Calculated properties

## orthorhombic GaB31N32 (space group No. 44)
HSE06+D3 results
cell volume (Z = 2): 1147 Å³
volume per atom: 8.960 Å³

## Ca2Sb (space group I4/mmm)
PET-MAD-S 1.6 (machine-learned potential) results
cell volume (12 atoms): 375.9 Å³
volume per atom: 31.33 Å³